Simulation summary

Compound; Symmetry; Theory; Result
Hf2O6Si; #44; r2SCAN; volume of the unit cell (18 atoms) 199.6 Å³
Ca8Pd; Fm-3m; r2SCAN; "volume of the unit cell 1428 Å³; number of formula units Z 4"
BaGa2Ge2O8; #14; BLYP; "volume of the unit cell 877.8 Å³; number of formula units Z 4"
GeRuSm; #129; PBEsol; "volume of the unit cell 122.3 Å³; number of formula units Z 2"
ordered Ge0.5Si0.5As; #194; r2SCAN+rVV10; "volume of the unit cell 373.3 Å³; number of atoms in the cell 16"
Ti2PdAu3; P4mm; PBEsol; "volume of the unit cell (Z = 1) 96.10 Å³; volume per atom 16.02 Å³"
STe3W2; #8; r2SCAN+rVV10; "volume of the unit cell 588.7 Å³; number of formula units Z 4; volume per atom 24.53 Å³"
Pb2Se4U; #55; r2SCAN+rVV10; volume of the unit cell (Z = 2) 420.8 Å³
C15 HfV2; -; r2SCAN; "volume of the unit cell 401.8 Å³; number of atoms in the cell 24; volume per atom 16.74 Å³"
CrMo3Ti2V6; #71; r2SCAN; "volume of the unit cell (24 atoms) 340.5 Å³; volume per atom 14.19 Å³"
C3Ta2TiV; #160; SevenNet-0 (machine-learned potential); "volume of the unit cell (hexagonal axes) 248.0 Å³; number of formula units Z 3"
RuSi; #216; PBE; "volume of the unit cell 150.2 Å³; number of formula units Z 4; volume per atom 18.77 Å³"
BeMg5NiSe8; #71; PBE0; volume of the unit cell (30 atoms) 609.0 Å³
Au3In2Zn2; #12; r2SCAN; "volume of the unit cell (14 atoms) 268.5 Å³; volume per atom 19.18 Å³"
As2SbTe3; #164; rev-vdW-DF2; volume of the unit cell (12 atoms) 342.3 Å³
AuBaGa2Mg; #44; PBEsol; volume of the unit cell (10 atoms) 230.2 Å³
ZrAsPS6; Pm; PBE; "volume of the unit cell 490.0 Å³; number of atoms in the cell 18; volume per atom 27.22 Å³"
N6Sr; #70; PBE0; "volume of the unit cell 851.2 Å³; number of atoms in the cell 56; volume per atom 15.20 Å³"
Li2CuVS3Se; Cm; r2SCAN+SOC; "volume of the unit cell (Z = 2) 386.8 Å³; volume per atom 24.18 Å³"
AgCuPt; #107; HISS+SOC; volume of the unit cell (Z = 2) 88.33 Å³
NiTi3Zn2; #99; r2SCAN; "volume of the unit cell (Z = 1) 87.90 Å³; volume per atom 14.65 Å³"
CdBe2ZnS4; P3m1; HSE06; volume of the unit cell (8 atoms) 146.0 Å³
BeRbSb; #139; r2SCAN; volume of the unit cell (24 atoms) 1080 Å³
Cd3O4Zn; #65; r2SCAN; "volume of the unit cell 198.2 Å³; number of formula units Z 2; volume per atom 12.39 Å³"
ordered GaSb0.8As0.2; #119; PET-MAD-S 1.6 (machine-learned potential); "volume of the unit cell (20 atoms) 552.7 Å³; volume per atom 27.63 Å³"
Mg2O4Pd; #74; r2SCAN; volume of the unit cell (Z = 4) 305.2 Å³
Cu2FO2Rh; #166; r2SCAN; volume of the unit cell (hexagonal axes, Z = 3) 226.4 Å³
BiPt2Sb; #187; r2SCAN; "volume of the unit cell 87.96 Å³; number of atoms in the cell 4"
cubic Rb2Te; -; PBE+D2; "volume of the unit cell 601.9 Å³; number of formula units Z 4"
GeO8Si3; #12; r2SCAN+D3(BJ); "volume of the unit cell 194.2 Å³; number of formula units Z 2"
Co2LiP2; #139; LDA; volume of the unit cell (Z = 2) 119.5 Å³
TiZn3; #123; HSE06; volume of the unit cell (Z = 1) 60.16 Å³